- intermetallic MnReIr8 in P4/m, #83: MACE-MPA-0 (machine-learned potential) unit cell volume 143.4 Å³, number of formula units Z 1
- La2MgNi2 in P4/mbm: r²SCAN unit cell volume (Z = 2) 226.6 Å³